Calculated properties

- cubic PdAsS in P2$_1$3: r2SCAN, with independent particles extinction coefficient k of the film at 248 nm 1.80, real part of the film's complex refractive index at 248 nm 1.69
- TbFeO3 in R-3: r2SCAN+U with the gap of HSE06, with independent particles extinction coefficient k of the film at 248 nm 0.73, real part of the film's complex refractive index at 248 nm 2.67